- Al8NbMo3N16H8 (P63/mmc): r²SCAN magnetic moment 0.00 μB per formula unit
- Li3SiSe4 (P-1): r²SCAN+rVV10 magnetic moment 0.00 μB per formula unit
- zinc blende CoO: r²SCAN magnetic moment 0.00 μB per formula unit
- SrCu2SiSe4 (Ama2): GGA-PBE magnetic moment 0.00 μB per formula unit